First-principles data

Pt2Se3S in P-3m1 was studied in r2SCAN+rVV10, where its constant-volume heat capacity at 50 K equals 35.4 J/(mol K), its constant-volume heat capacity at 100 K equals 85.8 J/(mol K), its constant-volume heat capacity at 200 K equals 126.6 J/(mol K), its constant-volume heat capacity at 298 K equals 138.6 J/(mol K), its constant-volume heat capacity at 600 K equals 147.0 J/(mol K) and its constant-volume heat capacity at 1000 K equals 148.8 J/(mol K).
Within r²SCAN, scheelite-type VGdO4 is found to have a constant-volume heat capacity at 50 K of 17.4 J/(mol K), a constant-volume heat capacity at 100 K of 49.2 J/(mol K), a constant-volume heat capacity at 200 K of 90.0 J/(mol K), a constant-volume heat capacity at 298 K of 111.6 J/(mol K), a constant-volume heat capacity at 600 K of 136.8 J/(mol K) and a constant-volume heat capacity at 1000 K of 144.6 J/(mol K). Measurements on VGdO4 (zircon type, I41/amd) find a heat capacity of 136.27 J/(mol K) (single crystal, 330 K, Nd-doped).